Crystal, Symmetry, Functional, Result
calcium palladium phosphide (CaPd3P), Aea2, DFT-r2SCAN, unit cell volume (40 atoms) 712.8 Å³
rhombohedral germanium selenide, R3m, DFT-PBEsol, unit cell volume (hexagonal axes) 131.3 Å³; number of formula units Z 3
Pb-Bi compound PbBi, C2/m, DFT-PBE, unit cell volume 559.7 Å³; number of formula units Z 8
scandium copper manganese oxide (ScCuMn3O8), P6_3mc, PBE+U, unit cell volume (26 atoms) 285.7 Å³
Ca-Mg-Cu-Ag compound Ca3MgCuAg, I4/mmm, PET-OMat-S (machine-learned potential), unit cell volume (Z = 4) 636.3 Å³
CdRuP2, R3m, DFT-PBE, unit cell volume (hexagonal axes) 253.7 Å³; number of atoms in the cell 12
Tm-Pt compound TmPt2, Fd-3m, rev-vdW-DF2, unit cell volume 438.5 Å³; number of atoms in the cell 24; volume per atom 18.27 Å³
Ag1 Au2 Sb2 Sn1, P-4m2, BEEF-vdW, unit cell volume 155.2 Å³; number of atoms in the cell 6
Nb6 S5 Te3 Tl1, P-6, r2SCAN+rVV10, unit cell volume (Z = 1) 301.1 Å³
lanthanum lead titanium oxide (La2PbTiO6), R-3, MACE-MPA-0+D3(BJ) (machine-learned potential), unit cell volume (hexagonal axes) 447.2 Å³; number of atoms in the cell 30
At2 H1 Y1, P6_3/mmc, PET-MAD-S 1.6+D3(BJ) (machine-learned potential), unit cell volume 223.2 Å³; number of atoms in the cell 8; volume per atom 27.90 Å³
Ga3 Ge2 Nd3 O10 S3, P-62c, PBE+D3, unit cell volume 647.2 Å³; number of formula units Z 2
Ba-Ni-Cu compound BaNiCu, P-6m2, r2SCAN+rVV10, unit cell volume (Z = 1) 67.67 Å³
Mg-La-Ag compound Mg4LaAg, P4/mmm, DFT-PBEsol, unit cell volume 137.7 Å³; number of formula units Z 1
beta-sodium disulfide, -, PBE+D3, unit cell volume (8 atoms) 176.2 Å³
TeSe2, P1, PET-OMAD-S (machine-learned potential), unit cell volume 78.06 Å³; number of formula units Z 1
barium lanthanum oxide (BaLa2O2), I4/mmm, DFT-PBEsol, unit cell volume (10 atoms) 330.4 Å³; volume per atom 33.04 Å³
niobium, -, WC, unit cell volume (2 atoms) 35.05 Å³
lithium magnesium sulfide (Li2MgS2), Pmn2_1, DFT-r2SCAN, unit cell volume 369.2 Å³; number of formula units Z 4
barium zirconium telluride (Ba2ZrTe4), I4/mmm, DFT-PBE, unit cell volume (14 atoms) 552.9 Å³; volume per atom 39.50 Å³
barium strontium calcium telluride (BaSr2CaTe4), Cmmm, PBEsol+D3(BJ)-ATM, unit cell volume 553.9 Å³; number of formula units Z 2
Ca-Pt-Sn compound CaPtSn, Pnma, DFT-PBE, unit cell volume 274.7 Å³; number of atoms in the cell 12
Ag1 As1 O4 Sr1, Cmcm, DFT-r2SCAN, unit cell volume 425.3 Å³; number of formula units Z 4
indium gallium arsenide (In2Ga3As5), I-4m2, DFT-PBEsol, unit cell volume 496.0 Å³; number of formula units Z 2; volume per atom 24.80 Å³
SrSiO3, Pm-3m, DFT-r2SCAN, unit cell volume 48.95 Å³; number of formula units Z 1
titanium molybdenum nitride (TiMoN2), R-3m, DFT-r2SCAN, "unit cell volume (hexagonal axes, Z = 3) 117.5 Å³; volume per atom 9.791 Å³"
RbSeO2F, P21/m, SevenNet-0 (machine-learned potential), unit cell volume (10 atoms) 224.3 Å³
cobalt aluminum hafnium telluride (CoAlHfTe3), P-3m1, r2SCAN+rVV10, unit cell volume 317.5 Å³; number of formula units Z 2
Fe-Co-Al compound Fe4CoAl, P4/mmm, DFT-r2SCAN, unit cell volume 71.28 Å³; number of formula units Z 1
Ge1 O8 Ti1 Zr2, Cm, SevenNet-0 (machine-learned potential), unit cell volume 329.3 Å³; number of atoms in the cell 24
Rh-Bi compound Rh2Bi, P6_3/mmc, r2SCAN+rVV10, unit cell volume (6 atoms) 101.3 Å³; volume per atom 16.88 Å³
ordered W0.75Mo0.25Si2, P2/m, DFT-PBEsol, unit cell volume (12 atoms) 160.1 Å³; volume per atom 13.34 Å³